First-principles data

Q: What does GGA-PBEsol give for Ga substituting for Nb in a sheet of NbMoSe4 (doped with 16.7% gallium)?
A: The vacuum work function is 5.48 eV.

Q: What does r2SCAN meta-GGA give for NaTiO(BO3) (Pnma)?
A: The density is 3.12 g/cc and the atomisation energy per atom is 6.06 eV per atom.

Task: estimate the r²SCAN+rVV10 result for CsPb2I5 (I4/mcm).
Answer: Pb s-orbital contribution to the top of the valence band 4 %

Task: estimate the r²SCAN0 result for CsB2F7 (P21/m, No. 11).
Answer: enthalpy of formation -3.26 eV per atom

Task: estimate the GGA-PBEsol result for TaCo2Al (P4/mmm, No. 123).
Answer: enthalpy of formation -0.41 eV per atom

When CoCl2 (CdCl2 type, R-3m) is measured, the formation enthalpy is -1.08 eV/atom.
Task: estimate the r²SCAN+rVV10 result for CoCl2 (Fd-3m).
Answer: enthalpy of formation -1.06 eV per atom

Task: estimate the r²SCAN+rVV10 result for Tl2CaO2 (R-3m).
Answer: density 8.45 g/cc, E_hull (compound itself excluded from the hull) -21 meV atom⁻¹ and atomisation energy per atom 4.27 eV per atom

Q: What does r²SCAN+rVV10 give for Nb2SnSb3 (Fmm2, No. 42)?
A: The density is 8.46 g/cc, the atomisation energy per atom is 4.50 eV per atom and the total density of states (TDOS) at E_F is 0.531 per eV per atom.